Computed values

Within DFT (PBEsol), Be3MoN3 in Cmcm is found to have a unit-cell volume of 280.0 Å³, a number of formula units Z of 4 and a volume per atom of 10.00 Å³.

Within PET-OMat-S (machine-learned potential), InGa2N2As in Cm is found to have a volume of the unit cell (Z = 2) of 198.1 Å³.

Within r2SCAN meta-GGA, ZrVO3(PO4) in R-3 is found to have a unit-cell volume (hexagonal axes, Z = 6) of 1041 Å³.

LuAgO2 in P63/mmc was studied in HSE06 hybrid DFT, where its conventional cell volume (8 atoms) equals 126.6 Å³ and its volume per atom equals 15.82 Å³.

Within HSE06 hybrid DFT, W3Si5Ge in C2 is found to have a volume of the conventional unit cell (18 atoms) of 244.0 Å³.

Within PET-MAD-S 1.6 (machine-learned potential), germanium ditelluride in I-42d (remark: doubtful: it relaxed to a cell whose proportions differ from the given one's by over 8%) is found to have a cell volume (12 atoms) of 421.3 Å³ and a volume per atom of 35.11 Å³.

Within DFT (PBE), Sc4NiTe2 in I4/mcm is found to have a volume of the unit cell of 644.6 Å³ and a number of formula units Z of 4.

TaPtSi2 in P4/mmm was studied in r2SCAN meta-GGA, where its cell volume (Z = 1) equals 58.11 Å³ and its volume per atom equals 14.53 Å³.

PMCA copper zinc tin selenide was studied in HSE06 hybrid DFT, where its volume of the unit cell equals 187.5 Å³, its number of atoms in the cell equals 8 and its volume per atom equals 23.43 Å³.

Mg2Ge in P-62m was studied in DFT-LDA, where its unit cell volume (Z = 3) equals 177.3 Å³ and its volume per atom equals 19.70 Å³.

BiTaO4 in C2/m was studied in r2SCAN+D3(BJ), where its volume of the unit cell (12 atoms) equals 169.9 Å³.

Within r2SCAN meta-GGA, Ca2TaSbO7 in C2/m is found to have a volume of the conventional unit cell (Z = 12) of 1684 Å³ and a volume per atom of 12.76 Å³.

C12H15Cl2O4P in P21 was studied in r2SCAN+rVV10, where its unit cell volume (68 atoms) equals 693.6 Å³ and its volume per atom equals 10.20 Å³.

LiSiBO4 in I-4 was studied in r2SCAN meta-GGA, where its unit-cell volume (Z = 2) equals 131.3 Å³.

Within r2SCAN+U, LaBi3Ni4O12 in P1 is found to have a cell volume V of 236.2 Å³ and a number of atoms in the cell of 20.

Within r2SCAN meta-GGA, YInS2 in P63/mmc is found to have a cell volume V (8 atoms) of 205.5 Å³.

CS2 in Cmce was studied in HSE06+D3, where its unit cell volume equals 354.4 Å³ and its number of atoms in the cell equals 12.

Within r2SCAN+rVV10, C6Cl4O2 in P21/c is found to have a unit cell volume of 390.5 Å³ and a number of atoms in the cell of 24.

LiRaAgAs2 in I-4m2 was studied in DFT (PBEsol), where its conventional cell volume (10 atoms) equals 227.6 Å³.

Within r2SCAN meta-GGA, ZnBeS2 in P41212 is found to have a volume of the conventional unit cell of 281.3 Å³ and a number of atoms in the cell of 16.

Within TM, YAu2Si2 in I4/mmm is found to have a cell volume (10 atoms) of 179.6 Å³.

LaMnFeCrN4 in P21/c was studied in r2SCAN meta-GGA, where its unit cell volume (Z = 8) equals 784.0 Å³.

BaPdSbO6 in P312 was studied in r2SCAN meta-GGA, where its volume of the unit cell (9 atoms) equals 139.6 Å³.

PbSrRu2O6 in P4mm was studied in DFT (PBE), where its unit-cell volume equals 125.5 Å³ and its number of atoms in the cell equals 10.

Within DFT-LDA, aluminium is found to have a unit cell volume of 63.78 Å³ and a number of atoms in the cell of 4.

ZrFe2Ge in Fm-3m was studied in r2SCAN meta-GGA, where its unit cell volume (Z = 4) equals 212.7 Å³ and its volume per atom equals 13.29 Å³.

Pb2HfZrO6 in I4/m was studied in DFT (PBE), where its unit cell volume equals 285.8 Å³ and its number of atoms in the cell equals 20.

Within HSE06 hybrid DFT, MgAl2GeO6 in R3 is found to have a volume of the unit cell (hexagonal axes) of 270.0 Å³, a number of atoms in the cell of 30 and a volume per atom of 9.000 Å³.

Within r2SCAN meta-GGA, Mo3Ni in Pm-3m is found to have a cell volume of 57.11 Å³ and a number of formula units Z of 1.

W2MoGeSi5 in Cm was studied in DFT (PBEsol), where its volume of the unit cell equals 245.5 Å³ and its number of atoms in the cell equals 18.

Within r2SCAN meta-GGA, PbPtS2 in Cmc21 is found to have a cell volume of 401.4 Å³ and a number of formula units Z of 4.

Ta2Ti5 in I4/mmm was studied in r2SCAN+D3(BJ)-ATM, where its cell volume V (14 atoms) equals 240.8 Å³ and its volume per atom equals 17.20 Å³.